Computed values

Rh<sub>2</sub>RuCoLa<sub>8</sub> (P2/m, #10)
functional: DFT-r2SCAN
nearest neighbours (La–Co): 2.76 Å
nearest neighbours (La–Ru): 2.83 Å
nearest neighbours (La–Rh): 2.85 Å

NiCr<sub>2</sub>V<sub>3</sub>P<sub>6</sub>O<sub>24</sub> (P1, #1)
functional: r2SCAN+U
nearest neighbours (P–O): 1.48 Å
nearest neighbours (V–O): 1.83 Å
nearest neighbours (Ni–O): 1.96 Å
nearest neighbours (Cr–O): 2.01 Å

FrRb3S2 (P-4m2)
functional: r2SCAN+rVV10
nearest neighbours (Rb–S): 3.35 Å
nearest neighbours (Fr–S): 3.46 Å

Ca<sub>2</sub>O<sub>2</sub>Cl<sub>3</sub> (C2/m, #12)
functional: DFT-r2SCAN
nearest neighbours (O–O): 1.34 Å
nearest neighbours (Ca–O): 2.33 Å
nearest neighbours (Ca–Cl): 2.73 Å

C<sub>15</sub>H<sub>13</sub>CdN<sub>3</sub>O<sub>5</sub>S (P-1, #2)
functional: r2SCAN+rVV10
nearest neighbours (H–O): 0.97 Å
nearest neighbours (H–C): 1.08 Å
nearest neighbours (N–C): 1.33 Å
nearest neighbours (O–S): 1.46 Å
nearest neighbours (N–Cd): 2.32 Å

CuIr<sub>2</sub>Mg<sub>6</sub> (P-3m1, #164)
functional: DFT-r2SCAN
nearest neighbours (Mg–Cu): 2.50 Å
nearest neighbours (Mg–Ir): 2.65 Å

RhErB<sub>4</sub> (Pbam, #55)
functional: DFT-r2SCAN
nearest neighbours (B–B): 1.72 Å
nearest neighbours (Rh–B): 2.24 Å
nearest neighbours (Er–B): 2.60 Å

CdAcSbO (P4/nmm, #129)
functional: DFT-r2SCAN
nearest neighbours (Ac–O): 2.52 Å
nearest neighbours (Cd–Sb): 2.91 Å

niobium(V) chloride (P2<sub>1</sub>/c, #14)
functional: r2SCAN+rVV10
nearest neighbours (Nb–Cl): 2.26 Å

Sc4Au3Sn (R-3m)
functional: DFT-r2SCAN
nearest neighbours (Sc–Au): 2.78 Å
nearest neighbours (Sc–Sn): 3.00 Å

Al<sub>2</sub>CoTi (P4/mmm, #123)
functional: DFT-r2SCAN
nearest neighbours (Co–Al): 2.45 Å
nearest neighbours (Ti–Ti): 2.84 Å

Ba<sub>6</sub>SrZrB<sub>6</sub>O<sub>18</sub> (R-3, #148)
functional: DFT-r2SCAN
nearest neighbours (B–O): 1.37 Å
nearest neighbours (Zr–O): 2.09 Å
nearest neighbours (Sr–O): 2.52 Å
nearest neighbours (Ba–O): 2.62 Å

AlIrRhZr (F-43m, #216)
functional: DFT-r2SCAN
nearest neighbours (Rh–Al): 2.74 Å
nearest neighbours (Zr–Ir): 2.74 Å
nearest neighbours (Zr–Rh): 2.74 Å

CuLaSr (Pmma, #51)
functional: DFT-r2SCAN
nearest neighbours (Cu–Cu): 2.69 Å
nearest neighbours (La–Cu): 3.01 Å
nearest neighbours (Sr–Cu): 3.62 Å

Ni<sub>3</sub>LiCl<sub>8</sub> (C2/m, #12)
functional: r2SCAN+U+rVV10
nearest neighbours (Ni–Cl): 2.33 Å
nearest neighbours (Li–Cl): 2.45 Å

Ba2SrSc2O6 (I4/mmm)
functional: DFT-r2SCAN
nearest neighbours (Sc–O): 1.97 Å
nearest neighbours (Sr–O): 2.63 Å
nearest neighbours (Ba–O): 2.67 Å

MoVNb (Imma, #74)
functional: DFT-r2SCAN
nearest neighbours (V–Mo): 2.57 Å
nearest neighbours (Nb–V): 3.01 Å

NiU<sub>2</sub>Sb<sub>4</sub> (P-4m2, #115)
functional: r2SCAN+rVV10
nearest neighbours (Ni–Sb): 2.51 Å
nearest neighbours (U–Ni): 3.04 Å
nearest neighbours (Sb–Sb): 3.06 Å

Ti<sub>3</sub>Zr<sub>2</sub>ScN<sub>6</sub> (C2/m, #12)
functional: DFT-r2SCAN
nearest neighbours (Ti–N): 2.13 Å
nearest neighbours (Sc–N): 2.23 Å
nearest neighbours (Zr–N): 2.23 Å

Mn2Pt6B (Fm-3m)
functional: DFT-r2SCAN
nearest neighbours (Pt–B): 2.08 Å
nearest neighbours (Mn–Pt): 2.85 Å

Ag<sub>2</sub>SbTeSe<sub>2</sub> (Cmc2<sub>1</sub>, #36)
functional: r2SCAN+rVV10
nearest neighbours (Sb–Se): 2.58 Å
nearest neighbours (Ag–Se): 2.61 Å
nearest neighbours (Ag–Te): 2.77 Å

Chevrel-phase Mo<sub>6</sub>TbS<sub>8</sub>
functional: DFT-r2SCAN
nearest neighbours (Mo–S): 2.40 Å
nearest neighbours (Tb–S): 2.71 Å

HfRhPdAu (Pmmm)
functional: DFT-r2SCAN
nearest neighbours (Hf–Rh): 2.77 Å
nearest neighbours (Pd–Au): 2.77 Å

UCs<sub>3</sub>F<sub>8</sub> (P6<sub>3</sub>mc, #186)
functional: r2SCAN+U
nearest neighbours (U–F): 2.12 Å
nearest neighbours (Cs–F): 2.99 Å

Co<sub>2</sub>YCaSi<sub>4</sub> (Amm2, #38)
functional: DFT-r2SCAN
nearest neighbours (Co–Si): 2.20 Å
nearest neighbours (Y–Si): 3.00 Å
nearest neighbours (Ca–Si): 3.02 Å

Zr3Al5 (Cmcm)
functional: DFT-r2SCAN
nearest neighbours (Al–Al): 2.64 Å
nearest neighbours (Zr–Al): 2.74 Å

Rb<sub>6</sub>I<sub>2</sub>Br<sub>3</sub> (C2/m, #12)
functional: r2SCAN+rVV10
nearest neighbours (Rb–Br): 3.43 Å
nearest neighbours (Rb–I): 3.62 Å

TbDyP<sub>2</sub>O<sub>8</sub> (I-4m2, #119)
functional: DFT-r2SCAN
nearest neighbours (P–O): 1.54 Å
nearest neighbours (Dy–O): 2.31 Å
nearest neighbours (Tb–O): 2.32 Å

RhLa<sub>2</sub>Ca (P6<sub>3</sub>/mmc, #194)
functional: DFT-r2SCAN
nearest neighbours (La–Rh): 2.86 Å
nearest neighbours (Ca–Ca): 4.11 Å

Zn<sub>4</sub>Cu<sub>5</sub>Ni (P4/mmm, #123)
functional: DFT-r2SCAN
nearest neighbours (Ni–Cu): 2.45 Å
nearest neighbours (Cu–Zn): 2.49 Å

FeMnTlS<sub>3</sub> (P-1, #2)
functional: DFT-r2SCAN
nearest neighbours (Fe–S): 2.25 Å
nearest neighbours (Mn–S): 2.41 Å
nearest neighbours (Tl–S): 3.06 Å

C<sub>13</sub>H<sub>17</sub>BrCl<sub>2</sub>N<sub>2</sub>OPtS (P-1, #2)
functional: r2SCAN+rVV10
nearest neighbours (H–C): 1.07 Å
nearest neighbours (C–C): 1.35 Å
nearest neighbours (N–C): 1.35 Å
nearest neighbours (O–S): 1.47 Å
nearest neighbours (C–Br): 1.91 Å
nearest neighbours (Pt–C): 1.98 Å